First-principles data

With r²SCAN, we obtain for Gd2Pd6Si (gadolinium palladium silicide) [R-3m, no. 166] a density of states at the Fermi energy of 0.32 per eV per atom.
With r²SCAN, we obtain for LaPtGe2 (lanthanum platinum germanide) [Immm, no. 71] a density of states at the Fermi energy of 0.31 per eV per atom.